Calculated properties

According to r²SCAN+U, α-TeO2 (P41212) has a volume of the unit cell of 180.7 Å³, a number of atoms in the cell of 12 and a volume per atom of 15.06 Å³.
At the r2SCAN level, As$_{3}$O$_{12}$SbSc$_{4}$ (R3m) shows a conventional cell volume (hexagonal axes) of 876.5 Å³, a number of atoms in the cell of 60 and a volume per atom of 14.61 Å³.